DFT results

r2SCAN+U gives Cs5Co2O6(O3) (P1) a cell volume of 361.0 Å³ and a number of formula units Z of 1.

DFT-PBE gives PrNi2Si2 (I4/mmm) a cell volume (Z = 2) of 156.6 Å³.